PET-OMat-S+D3(BJ) (machine-learned potential) gives tetragonal cesium lead tin iodide Cs2PbSnI6 (space group P4/m) a conventional cell volume (10 atoms) of 471.9 Å³. DFT-r2SCAN predicts that rhombohedral sodium lanthanum titanate (NaLaTi2O6) (space group R3) has a conventional cell volume (hexagonal axes) of 346.8 Å³ and a number of atoms in the cell of 30. DFT-HSE06 gives mariinskite (beryllium chromite) a conventional cell volume of 251.4 Å³, a number of formula units Z of 4 and a volume per atom of 8.980 Å³. DFT-PBEsol predicts that orthorhombic ZnCdGeO4 (space group Imma) has a conventional cell volume (28 atoms) of 325.2 Å³.